Calculated properties

compound; space group; functional; result
Ti2Ni3Ir3 intermetallic; Pmmm; DFT-r2SCAN; unit cell volume (Z = 1) 103.6 Å³
TaIrCu4 intermetallic; F-43m; DFT-HSE06; "conventional cell volume 304.1 Å³; number of atoms in the cell 24"
Pd3TiO5 (palladium titanium oxide); Cmmm; DFT-HSE06; "cell volume V (36 atoms) 427.3 Å³; volume per atom 11.87 Å³"
Ca2ZnS3 (calcium zinc sulfide); Cc; r²SCAN+rVV10; "unit cell volume 514.3 Å³; number of formula units Z 4"
TbAs; Fm-3m; DFT-PBEsol; unit cell volume (Z = 4) 191.0 Å³
ruthenium monosilicide; R-3m; SCAN+rVV10; "conventional cell volume (hexagonal axes) 72.77 Å³; number of atoms in the cell 6"
LaYO2H2; P4/nmm; DFT-PBE; "conventional cell volume (24 atoms) 337.6 Å³; volume per atom 14.07 Å³"
spinel-type Fe2AlO4; -; PET-OMat-S (machine-learned potential); unit cell volume (Z = 8) 581.6 Å³
ScNi2B2C; I4/mmm; PET-OMat-S (machine-learned potential); "unit cell volume 121.7 Å³; number of formula units Z 2"
rock-salt yttrium(III) phosphide; -; BEEF-vdW; unit-cell volume (8 atoms) 182.5 Å³
TaNbV2N4 (tantalum niobium vanadium nitride); Pmm2; DFT-PBE; "unit-cell volume 78.99 Å³; number of formula units Z 1; volume per atom 9.874 Å³"
RbHg2TiF6 (rubidium mercury titanium fluoride); P312; r²SCAN+U; unit cell volume (10 atoms) 193.7 Å³
CoIr; R-3m; DFT-r2SCAN; unit cell volume (hexagonal axes, 6 atoms) 76.80 Å³
Cd2MgSSe2; P-3m1; DFT-r2SCAN; "cell volume V (6 atoms) 127.7 Å³; volume per atom 21.29 Å³"
Ga2NP; P3m1; SevenNet-0 (machine-learned potential); unit-cell volume (Z = 1) 67.23 Å³
TiNbVMo intermetallic; F-43m; DFT-PBE; "unit cell volume 258.4 Å³; number of formula units Z 4; volume per atom 16.15 Å³"
MoPtAgAl intermetallic; F-43m; DFT-r2SCAN; "volume of the conventional unit cell 251.8 Å³; number of atoms in the cell 16"
Sn5GeSi2C2; Cm; AM05; "volume of the unit cell 446.6 Å³; number of formula units Z 2"
GaICl4; C2/m; rev-vdW-DF2; "cell volume V 772.1 Å³; number of atoms in the cell 24; volume per atom 32.17 Å³"
Cu2TlGaSe4 (copper thallium gallium selenide); I-4; PET-OMAD-S (machine-learned potential); unit cell volume (Z = 2) 372.0 Å³
Co2In2SnSb (cobalt indium tin antimonide); R3m; DFT (LDA); "unit cell volume (hexagonal axes) 334.6 Å³; number of atoms in the cell 18"
Mn3Ni4Al; P4/mmm; DFT-r2SCAN; "volume of the conventional unit cell 97.92 Å³; number of atoms in the cell 8; volume per atom 12.24 Å³"
Mg2W3O8 (magnesium tungsten oxide); P63mc; DFT-r2SCAN; "volume of the conventional unit cell 287.0 Å³; number of atoms in the cell 26"
BaPdSi3 (barium palladium silicide); I4mm; MACE-MPA-0 (machine-learned potential); cell volume (Z = 2) 202.3 Å³
GdYIn2O6 (gadolinium yttrium indium oxide); Cm; DFT-PBE; "volume of the conventional unit cell (20 atoms) 294.9 Å³; volume per atom 14.75 Å³"
YGa2AlN4 (yttrium gallium aluminum nitride); Pm; DFT-PBEsol; "conventional cell volume 100.5 Å³; number of atoms in the cell 8; volume per atom 12.56 Å³"
Tl5Te2Br; I4/mcm; r²SCAN+rVV10; "volume of the conventional unit cell 1050 Å³; number of atoms in the cell 32"
SrAlGaPo4; I222; DFT-PBEsol; unit cell volume (Z = 2) 478.4 Å³
RaCdOSe; P63mc; r²SCAN+rVV10; "unit cell volume 210.7 Å³; number of formula units Z 2; volume per atom 26.34 Å³"
YRhTe; F-43m; DFT-r2SCAN; unit cell volume (Z = 4) 274.8 Å³
millerite (nickel sulphide); R3m; SevenNet-l3i5 (machine-learned potential); volume of the unit cell (hexagonal axes, 18 atoms) 248.2 Å³
Ge2ZrSnO6; I4mm; DFT-PBEsol; "unit cell volume (20 atoms) 270.1 Å³; volume per atom 13.50 Å³"